GFN1-xTB (tight binding) gives Cu4ICl3 in P-43m a bulk modulus of 57 GPa.
PET-OMat-S (machine-learned potential) predicts that In2AlN3 in I-4m2 (+3.6% uniaxial strain along [001]) has a directionally averaged lattice thermal conductivity κ_L at room temperature of 61.84 W/(m·K), a phonon thermal conductivity κ_ph in the plane normal to c at room temperature of 70.94 W/(m·K) and an orientation-averaged phonon thermal conductivity at room temperature for isotopically pure material of 62.32 W/(m·K).
HSE06 predicts that AcWN3 in R3c has a theoretical minimum direct energy gap of 1.91 eV.
r2SCAN gives Cu3Cd2Sn in P6_3/mmc a mass per unit volume of 8.97 g cm⁻³ and an electronic DOS g(E_F) of 0.22 per eV per atom.
r2SCAN gives LaRhH3 in Pm-3m an enthalpy of formation of -0.6 eV/atom.
LDA gives a two-dimensional crystal of Janus SnSSe (3 layers thick) a cleavage energy E_cl of 0.2 J/m².
r²SCAN+U gives Sr2FeAlO5 in P1 a magnetization M of 0.0 μ_B/atom.
r2SCAN gives ScWN3 in Pna21 a mass per unit volume of 8.16 g cm⁻³ and a crystal binding energy relative to isolated atoms of 6.38 eV/atom.